## PbBe2Si2O7 in Pmn21
r2SCAN results
unit cell volume: 261.1 Å³
number of atoms in the cell: 24

## WRh in Pmma, #51
HISS results
volume of the conventional unit cell (4 atoms): 57.23 Å³

## Hg2STe in P4/mmm, #123
PBEsol+U results
unit-cell volume: 96.24 Å³
number of formula units Z: 1

## MgMn2O4 in Cm, #8
r²SCAN+U results
unit cell volume: 300.7 Å³
number of atoms in the cell: 28